First-principles data

orthorhombic Y-Sn compound Y5Sn4 [Pnma] was studied in r2SCAN, where its mean Bader charge (Y) equals 1.57 e and its mean Bader charge (Sn) equals -1.96 e. Within r2SCAN, monoclinic silver platinum fluoride (Ag3PtF7) [Cm] is found to have a mean Bader charge (Ag) of 0.81 e, a mean Bader charge (Pt) of 1.99 e and a mean Bader charge (F) of -0.63 e. Within r2SCAN, triclinic Li4P2O7 [P-1] is found to have a mean Bader charge (Li) of 0.90 e, a mean Bader charge (P) of 3.87 e and a mean Bader charge (O) of -1.62 e. Within r2SCAN, monoclinic ZnMoO4·H2O [C2/c] is found to have a mean Bader charge (Zn) of 1.46 e, a mean Bader charge (Mo) of 2.73 e, a mean Bader charge (O) of -1.09 e and a mean Bader charge (H) of 0.64 e. Within r2SCAN+rVV10, orthorhombic Li-Sr-Bi compound LiSrBi [Pnma] is found to have a mean Bader charge (Li) of 0.86 e, a mean Bader charge (Sr) of 1.36 e and a mean Bader charge (Bi) of -2.22 e. rhombohedral barium plutonium bromide (BaPuBr6) [R-3] was studied in r2SCAN+U, where its mean Bader charge (Ba) equals 1.62 e, its mean Bader charge (Pu) equals 2.13 e and its mean Bader charge (Br) equals -0.62 e. monoclinic barium bismuth palladium oxide (Ba2BiPdO6) [C2/m] was studied in r2SCAN, where its mean Bader charge (Ba) equals 1.60 e, its mean Bader charge (Bi) equals 2.51 e, its mean Bader charge (Pd) equals 1.10 e and its mean Bader charge (O) equals -1.13 e. Within r2SCAN, orthorhombic titanium iridium phosphide (TiIrP) [Pnma] is found to have a mean Bader charge (Ti) of 1.49 e, a mean Bader charge (Ir) of -0.82 e and a mean Bader charge (P) of -0.67 e. Ti5Ru4Zn [P4/mmm] was studied in r2SCAN, where its mean Bader charge (Ti) equals 1.40 e, its mean Bader charge (Ru) equals -1.50 e and its mean Bader charge (Zn) equals -0.99 e. rhombohedral Y-Pd-Ga-Al compound YPd4Ga2Al [R-3m] was studied in r2SCAN, where its mean Bader charge (Y) equals 1.79 e, its mean Bader charge (Pd) equals -1.11 e, its mean Bader charge (Ga) equals 0.35 e and its mean Bader charge (Al) equals 1.92 e. tetragonal Zr-Rh-Pd compound Zr8RhPd3 [P4/mmm] was studied in r2SCAN, where its mean Bader charge (Rh) equals -1.70 e and its mean Bader charge (Pd) equals -1.54 e. Within r2SCAN, rhombohedral Y6SbO12 [R-3] is found to have a mean Bader charge (Y) of 2.24 e, a mean Bader charge (Sb) of 3.04 e and a mean Bader charge (O) of -1.37 e. AgIn3Sn2S8 [R3m] was studied in r2SCAN, where its mean Bader charge (Ag) equals 0.47 e, its mean Bader charge (In) equals 1.44 e, its mean Bader charge (Sn) equals 1.38 e and its mean Bader charge (S) equals -0.95 e. Within r2SCAN, orthorhombic Ca-Pd-Ga compound CaPd2Ga5 [Immm] is found to have a mean Bader charge (Ca) of 1.43 e, a mean Bader charge (Pd) of -1.02 e and a mean Bader charge (Ga) of 0.12 e. Within r2SCAN, cubic U-Pt-Sn compound U3Pt3Sn4 [I-43d] is found to have a mean Bader charge (U) of 1.57 e, a mean Bader charge (Pt) of -1.59 e and a mean Bader charge (Sn) of 0.01 e. BaYSi4N7 [P63mc] was studied in r2SCAN, where its mean Bader charge (Ba) equals 1.48 e, its mean Bader charge (Y) equals 2.17 e, its mean Bader charge (Si) equals 3.13 e and its mean Bader charge (N) equals -2.31 e.